[r2SCAN] Sc4Pd2AuZn (space group R-3m): energy above hull = 16 meV/atom, cohesive energy = 4.41 eV/atom, states at Fermi level = 0.63 per eV per atom, unenhanced Sommerfeld coefficient = 12.00 mJ/(mol K²), density = 7.38 g/cm³, formation energy with spin-orbit coupling = -0.773 eV/atom
[r2SCAN+rVV10] P1 Se2 Sn3 (space group No. 139): energy above hull = 79 meV/atom, cohesive energy = 3.49 eV/atom, states at Fermi level = 0.35 per eV per atom, unenhanced Sommerfeld coefficient = 4.92 mJ/(mol K²), density = 6.07 g/cm³, formation energy with spin-orbit coupling = -0.253 eV/atom